First-principles data

CuAuTe4 (No. 13) was studied in r²SCAN+rVV10, where its Cu 3d contribution to N(E_F) in states per eV per Cu atom equals 0.043, its Au 5d contribution to N(E_F) in states per eV per Au atom equals 0.032, its Te 5s contribution to N(E_F) in states per eV per Te atom equals 0.004 and its Te 5p contribution to N(E_F) in states per eV per Te atom equals 0.081. Ca2ScAu2 (P4/mbm) was studied in r2SCAN meta-GGA, where its Ca 3d contribution to N(E_F) in states per eV per Ca atom equals 0.39, its Sc 3d contribution to N(E_F) in states per eV per Sc atom equals 1.41 and its Au 5d contribution to N(E_F) in states per eV per Au atom equals 0.051. Within r2SCAN meta-GGA, hexagonal BaVSe3 is found to have a Ba 5d contribution to N(E_F) in states per eV per Ba atom of 0.072, a V 3d contribution to N(E_F) in states per eV per V atom of 1.00 and a Se 4p contribution to N(E_F) in states per eV per Se atom of 0.43. Within r²SCAN+rVV10, Ba2Ag4SnBi3 (P-4m2) is found to have a Ba 5d contribution to N(E_F) in states per eV per Ba atom of 0.26, an Ag 4d contribution to N(E_F) in states per eV per Ag atom of 0.081, a Sn 5s contribution to N(E_F) in states per eV per Sn atom of 0.032, a Sn 5p contribution to N(E_F) in states per eV per Sn atom of 0.52, a Bi 6s contribution to N(E_F) in states per eV per Bi atom of 0.014 and a Bi 6p contribution to N(E_F) in states per eV per Bi atom of 0.53. Within r2SCAN meta-GGA, Sc2Ni2Sn (No. 71) is found to have a Sc 3d contribution to N(E_F) in states per eV per Sc atom of 0.63, a Ni 3d contribution to N(E_F) in states per eV per Ni atom of 0.52, a Sn 5s contribution to N(E_F) in states per eV per Sn atom of 0.015 and a Sn 5p contribution to N(E_F) in states per eV per Sn atom of 0.38. SrFeSi (No. 129) was studied in r²SCAN+rVV10, where its Sr 4d contribution to N(E_F) in states per eV per Sr atom equals 0.31, its Fe 3d contribution to N(E_F) in states per eV per Fe atom equals 0.55 and its Si 3p contribution to N(E_F) in states per eV per Si atom equals 0.14. CrCoNi3 (No. 11) was studied in r2SCAN meta-GGA, where its Cr 3d contribution to N(E_F) in states per eV per Cr atom equals 0.79, its Co 3d contribution to N(E_F) in states per eV per Co atom equals 0.96 and its Ni 3d contribution to N(E_F) in states per eV per Ni atom equals 0.86. TlBaCu2Cl6 (No. 15) was studied in r²SCAN+U+rVV10, where its Tl 6s contribution to N(E_F) in states per eV per Tl atom equals 0.006, its Tl 6p contribution to N(E_F) in states per eV per Tl atom equals 0.005, its Ba 5d contribution to N(E_F) in states per eV per Ba atom equals 0.005, its Cu 3d contribution to N(E_F) in states per eV per Cu atom equals 0.30 and its Cl 3p contribution to N(E_F) in states per eV per Cl atom equals 0.070. Ca2Os2Ge2C (No. 12) was studied in r2SCAN meta-GGA, where its Ca 3d contribution to N(E_F) in states per eV per Ca atom equals 0.23, its Os 5d contribution to N(E_F) in states per eV per Os atom equals 0.52, its Ge 4s contribution to N(E_F) in states per eV per Ge atom equals 0.038, its Ge 4p contribution to N(E_F) in states per eV per Ge atom equals 0.19 and its C 2p contribution to N(E_F) in states per eV per C atom equals 0.12. Within r²SCAN+rVV10, TaTe3 (No. 63) is found to have a Ta 5d contribution to N(E_F) in states per eV per Ta atom of 0.51, a Te 5s contribution to N(E_F) in states per eV per Te atom of 0.019 and a Te 5p contribution to N(E_F) in states per eV per Te atom of 0.37. BiIn3Te4 (No. 71) was studied in r²SCAN+rVV10, where its Bi 6s contribution to N(E_F) in states per eV per Bi atom equals 0.025, its Bi 6p contribution to N(E_F) in states per eV per Bi atom equals 0.67, its In 5s contribution to N(E_F) in states per eV per In atom equals 0.44, its In 5p contribution to N(E_F) in states per eV per In atom equals 0.18, its Te 5s contribution to N(E_F) in states per eV per Te atom equals 0.036 and its Te 5p contribution to N(E_F) in states per eV per Te atom equals 0.48. CdBiSb (No. 5) was studied in r²SCAN+rVV10, where its Cd 4d contribution to N(E_F) in states per eV per Cd atom equals 0.001, its Bi 6s contribution to N(E_F) in states per eV per Bi atom equals 0.012, its Bi 6p contribution to N(E_F) in states per eV per Bi atom equals 0.097, its Sb 5s contribution to N(E_F) in states per eV per Sb atom equals 0.008 and its Sb 5p contribution to N(E_F) in states per eV per Sb atom equals 0.073. Ca3Ir8B6 (No. 69) was studied in r2SCAN meta-GGA, where its Ca 3d contribution to N(E_F) in states per eV per Ca atom equals 0.098, its Ir 5d contribution to N(E_F) in states per eV per Ir atom equals 0.22 and its B 2p contribution to N(E_F) in states per eV per B atom equals 0.11. Within r2SCAN meta-GGA, Sr2PdAu3Al4 (No. 115) is found to have a Sr 4d contribution to N(E_F) in states per eV per Sr atom of 0.55, a Pd 4d contribution to N(E_F) in states per eV per Pd atom of 0.20, an Au 5d contribution to N(E_F) in states per eV per Au atom of 0.094 and an Al 3p contribution to N(E_F) in states per eV per Al atom of 0.55. Ba2Mg3Cu2 (No. 12) was studied in r2SCAN meta-GGA, where its Ba 5d contribution to N(E_F) in states per eV per Ba atom equals 1.06 and its Cu 3d contribution to N(E_F) in states per eV per Cu atom equals 0.067. La8Ru3Rh2 (No. 12) was studied in r2SCAN meta-GGA, where its La 5d contribution to N(E_F) in states per eV per La atom equals 0.32, its La 4f contribution to N(E_F) in states per eV per La atom equals 0.029, its Ru 4d contribution to N(E_F) in states per eV per Ru atom equals 0.14 and its Rh 4d contribution to N(E_F) in states per eV per Rh atom equals 0.073.